Simulation summary

crystal  space group  system  theory  remark  result
TiTa3  Cmmm  -  DFT-LDA  -  density of states within about 0.2 eV of the Fermi level 1.613 states/eV per atom; mean Fermi velocity 3.476 10⁵ m/s
L12 scandium trialuminide  -  (111) plane strained biaxially by +1.6%  GGA-PBEsol  -  density of states within about 0.2 eV of the Fermi level 0.343 states/eV per atom; mean Fermi velocity 6.841 10⁵ m/s; Drude plasma energy (mean over directions) 5.711 eV; Drude plasma energy (in the basal plane) 5.707 eV; Drude plasma energy (along c) 5.718 eV; resistivity times mean free path, ρλ (mean over directions) 12.79 10⁻¹⁶ Ω m²
Ti2RuCu  P4/mmm  -  r²SCAN  -  density of states within about 0.2 eV of the Fermi level 0.921 states/eV per atom; mean Fermi velocity 2.673 10⁵ m/s; shear modulus (Hill average) 69.85 GPa; Young's modulus (Hill average) 185.5 GPa; elastic constant C11 286.7 GPa; elastic constant C12 140.8 GPa
β-LiAl  Fd-3m  -3% uniaxial strain along [111]  GGA-PBEsol  -  density of states within about 0.2 eV of the Fermi level 0.174 states/eV per atom; mean Fermi velocity 5.669 10⁵ m/s; Drude plasma energy (mean over directions) 3.232 eV; Drude plasma energy (along c) 2.613 eV; resistivity times mean free path, ρλ (mean over directions) 31.16 10⁻¹⁶ Ω m²; resistivity times mean free path, ρλ (in the basal plane) 25.75 10⁻¹⁶ Ω m²
Zr6CN5  C2/m  (100) surface, 9.8 Å film  optB86b-vdW  doubtful: the k-mesh, or the interpolation on it, may be too coarse  density of states within about 0.2 eV of the Fermi level 0.400 states/eV per atom
beta-tin  I41/amd  pressure: 8 GPa  GGA-PBEsol  -  density of states within about 0.2 eV of the Fermi level 0.410 states/eV per atom; mean Fermi velocity 13.80 10⁵ m/s; Drude plasma energy (mean over directions) 9.717 eV; Drude plasma energy (in the basal plane) 9.915 eV; Drude plasma energy (along c) 9.307 eV; resistivity times mean free path, ρλ (mean over directions) 7.782 10⁻¹⁶ Ω m²
TaTi2C3  P-3m1  -  WC  -  density of states within about 0.2 eV of the Fermi level 0.258 states/eV per atom
gamma-TiAl  P4/mmm  -3% biaxial strain in the (001) plane  GGA-PBEsol  -  density of states within about 0.2 eV of the Fermi level 0.928 states/eV per atom; mean Fermi velocity 3.755 10⁵ m/s; Drude plasma energy (mean over directions) 5.275 eV; Drude plasma energy (in the basal plane) 5.427 eV; Drude plasma energy (along c) 4.957 eV; resistivity times mean free path, ρλ (mean over directions) 7.976 10⁻¹⁶ Ω m²
sodium zinc antimonide  P4/nmm  -  LDA (VWN)  -  density of states within about 0.2 eV of the Fermi level 0.117 states/eV per atom
ruthenium aluminide  Pm-3m  in the RuSi lattice  GGA-PBEsol  -  density of states within about 0.2 eV of the Fermi level 0.707 states/eV per atom; mean Fermi velocity 6.134 10⁵ m/s; Drude plasma energy (mean over directions) 8.308 eV; resistivity times mean free path, ρλ (mean over directions) 5.322 10⁻¹⁶ Ω m²
Pt3SSe5  P3m1  (0001) plane strained biaxially by +1%  optB88-vdW  -  density of states within about 0.2 eV of the Fermi level 0.206 states/eV per atom
LaIn3  Pm-3m  uniaxial strain ε = +4.5% along [110]  PBE+D3(BJ)  -  density of states within about 0.2 eV of the Fermi level 0.522 states/eV per atom; uniaxial stress, positive in tension 2.987 GPa